formula, symmetry, system, method, result
zinc-blende GaAs, F-43m, As 3d5/2 core level, hybrid DFT (HSE06), binding energy relative to the valence band maximum 40.06 eV
ordered W0.875Mo0.125Se2, "P-6m2, hexagonal", "Mo 3d level, reference: molybdenum, in space group 229", DFT (r2SCAN), binding energy relative to the valence band maximum 228.22 eV; shift in binding energy 0.32 eV; core-level binding energy shift due to initial-state effects 0.19 eV; screening correction to the initial-state core-level shift 0.13 eV
B1 NY, -, Y 3d5/2 level, hybrid DFT (HSE06), binding energy relative to the valence band maximum 153.59 eV
CaAl2Si2-type As2BaMg2, -, "Mg 2p level, reference: magnesium, in space group 194", DFT (r2SCAN), binding energy relative to the valence band maximum 49.47 eV; shift in binding energy -0.03 eV; core-level binding energy shift due to initial-state effects -0.90 eV; screening correction to the initial-state core-level shift 0.87 eV